## NbV2C2 [R-3m]
r2SCAN results
energy above hull: 64 meV/atom
cohesive energy: 6.77 eV/atom
states at Fermi level: 0.49 per eV per atom
unenhanced Sommerfeld coefficient: 5.75 mJ/(mol K²)
density: 6.53 g/cm³

## trigonal CdAm6Si2S14 [P3]
r2SCAN results
energy above hull: 10 meV/atom
cohesive energy: 4.42 eV/atom
states at Fermi level: 0.46 per eV per atom
unenhanced Sommerfeld coefficient: 24.8 mJ/(mol K²)
density: 6.80 g/cm³
formation energy with spin-orbit coupling: -1.602 eV/atom

## cubic Zr3TiN [Pm-3m]
r2SCAN results
energy above hull: 77 meV/atom
cohesive energy: 6.09 eV/atom
states at Fermi level: 0.58 per eV per atom
unenhanced Sommerfeld coefficient: 6.80 mJ/(mol K²)
density: 6.09 g/cm³

## tetragonal Ca4In3Sn [P4/mmm]
r2SCAN results
energy above hull: 58 meV/atom
cohesive energy: 2.95 eV/atom
states at Fermi level: 0.43 per eV per atom
unenhanced Sommerfeld coefficient: 8.08 mJ/(mol K²)
density: 4.57 g/cm³
formation energy with spin-orbit coupling: -0.602 eV/atom

## monoclinic Na2ThPuTe4 [P2/m]
r2SCAN+rVV10 results
energy above hull: 18 meV/atom
cohesive energy: 4.15 eV/atom
states at Fermi level: 0.47 per eV per atom
unenhanced Sommerfeld coefficient: 8.80 mJ/(mol K²)
density: 6.57 g/cm³
formation energy with spin-orbit coupling: -1.333 eV/atom

## tetragonal Hf3Ir5B2 [P4/mbm]
r2SCAN results
energy above hull: 83 meV/atom
cohesive energy: 7.60 eV/atom
states at Fermi level: 0.23 per eV per atom
unenhanced Sommerfeld coefficient: 5.5 mJ/(mol K²)
density: 17.51 g/cm³
formation energy with spin-orbit coupling: -0.885 eV/atom

## Zr5MnAs3 [P63/mcm]
r2SCAN results
energy above hull: 212 meV/atom
cohesive energy: 5.29 eV/atom
states at Fermi level: 0.71 per eV per atom
unenhanced Sommerfeld coefficient: 15.12 mJ/(mol K²)
density: 7.36 g/cm³

## rhombohedral ScNi4Ga2Al [R-3m]
r2SCAN results
energy above hull: 58 meV/atom
cohesive energy: 4.52 eV/atom
states at Fermi level: 0.47 per eV per atom
unenhanced Sommerfeld coefficient: 8.80 mJ/(mol K²)
density: 7.31 g/cm³

## orthorhombic VRu2P [Cmcm]
r2SCAN results
energy above hull: 98 meV/atom
cohesive energy: 5.67 eV/atom
states at Fermi level: 0.59 per eV per atom
unenhanced Sommerfeld coefficient: 5.56 mJ/(mol K²)
density: 9.02 g/cm³

## NdPd2Si2 [I4/mmm]
r2SCAN results
energy above hull: 0.0 meV/atom
states at Fermi level: 0.42 per eV per atom
unenhanced Sommerfeld coefficient: 5.00 mJ/(mol K²)
density: 7.76 g/cm³

## tetragonal V5SiC2 [I4/mcm]
r2SCAN results
energy above hull: 16 meV/atom
cohesive energy: 6.02 eV/atom
states at Fermi level: 0.39 per eV per atom
unenhanced Sommerfeld coefficient: 7.36 mJ/(mol K²)
density: 6.01 g/cm³

## TaAl2 [Pnma]
r2SCAN results
energy above hull: 40 meV/atom
cohesive energy: 5.36 eV/atom
states at Fermi level: 0.42 per eV per atom
unenhanced Sommerfeld coefficient: 2.97 mJ/(mol K²)
density: 8.13 g/cm³
formation energy with spin-orbit coupling: -0.315 eV/atom

## YNb4S8 [P63/mmc]
r2SCAN results
energy above hull: 0.0 meV/atom
cohesive energy: 5.67 eV/atom
states at Fermi level: 0.31 per eV per atom
unenhanced Sommerfeld coefficient: 9.4 mJ/(mol K²)
density: 4.43 g/cm³

## Sr3Ag7Ge4 [C2/m]
r2SCAN results
energy above hull: 88 meV/atom
cohesive energy: 3.21 eV/atom
states at Fermi level: 0.35 per eV per atom
unenhanced Sommerfeld coefficient: 11.6 mJ/(mol K²)
density: 7.14 g/cm³

## tetragonal Sc2NiRh [P4/mmm]
r2SCAN results
energy above hull: 19 meV/atom
cohesive energy: 5.29 eV/atom
states at Fermi level: 0.54 per eV per atom
unenhanced Sommerfeld coefficient: 5.08 mJ/(mol K²)
density: 6.47 g/cm³

## hexagonal Sc6NiIn2 [P-62m]
r2SCAN results
energy above hull: 11 meV/atom
cohesive energy: 4.17 eV/atom
states at Fermi level: 0.67 per eV per atom
unenhanced Sommerfeld coefficient: 14.22 mJ/(mol K²)
density: 4.64 g/cm³

## monoclinic Y2CuIn3 [Cm]
r2SCAN results
energy above hull: 33 meV/atom
cohesive energy: 3.74 eV/atom
states at Fermi level: 0.48 per eV per atom
unenhanced Sommerfeld coefficient: 6.72 mJ/(mol K²)
density: 6.91 g/cm³

## cubic YScNi4 [F-43m]
r2SCAN results
energy above hull: 13 meV/atom
cohesive energy: 4.88 eV/atom
states at Fermi level: 0.50 per eV per atom
unenhanced Sommerfeld coefficient: 7.08 mJ/(mol K²)
density: 7.17 g/cm³

## rhombohedral La6Ru2RhAu [R3]
r2SCAN results
energy above hull: 81 meV/atom
cohesive energy: 4.96 eV/atom
states at Fermi level: 0.55 per eV per atom
unenhanced Sommerfeld coefficient: 12.9 mJ/(mol K²)
density: 7.34 g/cm³
formation energy with spin-orbit coupling: -0.458 eV/atom

## rhombohedral Sc2MgZrRh4 [R-3m]
r2SCAN results
energy above hull: 13 meV/atom
cohesive energy: 5.60 eV/atom
states at Fermi level: 0.26 per eV per atom
unenhanced Sommerfeld coefficient: 4.88 mJ/(mol K²)
density: 7.81 g/cm³

## rhombohedral Sr2Mg16Ag [R3m]
r2SCAN results
energy above hull: 26 meV/atom
cohesive energy: 1.83 eV/atom
states at Fermi level: 0.47 per eV per atom
unenhanced Sommerfeld coefficient: 20.9 mJ/(mol K²)
density: 2.33 g/cm³

## orthorhombic SrInBi4 [Cmcm]
r2SCAN+rVV10 results
energy above hull: 120 meV/atom
cohesive energy: 2.72 eV/atom
states at Fermi level: 0.61 per eV per atom
unenhanced Sommerfeld coefficient: 8.70 mJ/(mol K²)
density: 8.72 g/cm³
formation energy with spin-orbit coupling: -0.265 eV/atom

## tetragonal Pt2CuGa [P4/mmm]
r2SCAN results
energy above hull: 6 meV/atom
cohesive energy: 5.04 eV/atom
states at Fermi level: 0.19 per eV per atom
unenhanced Sommerfeld coefficient: 1.80 mJ/(mol K²)
density: 15.56 g/cm³
formation energy with spin-orbit coupling: -0.487 eV/atom

## hexagonal Nb2Fe3Ru [P6_3/mmc]
r2SCAN results
energy above hull: 54 meV/atom
cohesive energy: 5.61 eV/atom
states at Fermi level: 0.97 per eV per atom
unenhanced Sommerfeld coefficient: 13.68 mJ/(mol K²)
density: 8.90 g/cm³